r2SCAN meta-GGA gives YScAu2Ga2 in C2/m a conventional cell volume (Z = 2) of 234.5 Å³ and a volume per atom of 19.54 Å³.
vdW-DF3-opt1 predicts that NiAs-type NbS in P63/mmc has a volume of the unit cell (4 atoms) of 61.45 Å³ and a volume per atom of 15.36 Å³.
r2SCAN+rVV10 predicts that HfZr3S8 in #115 has a volume of the conventional unit cell of 245.8 Å³, a number of formula units Z of 1 and a volume per atom of 20.48 Å³.
DFT (PBEsol) gives YTaO4 in #14 a unit-cell volume (Z = 2) of 155.6 Å³ and a volume per atom of 12.97 Å³.
PET-OMAD-S (machine-learned potential) gives SnSi3O8 in Immm a volume of the conventional unit cell of 214.3 Å³ and a number of formula units Z of 2.
MACE-MPA-0 (machine-learned potential) predicts that Ga2Al2P3Sb in #160 has a volume of the conventional unit cell (hexagonal axes) of 546.8 Å³, a number of formula units Z of 3 and a volume per atom of 22.78 Å³.
DFT (PBEsol) gives CaSn2S3 in I4/mmm a unit-cell volume of 281.0 Å³, a number of formula units Z of 2 and a volume per atom of 23.41 Å³.
r2SCAN meta-GGA predicts that Co5Ga3 in #71 has a cell volume V of 186.2 Å³ and a number of atoms in the cell of 16.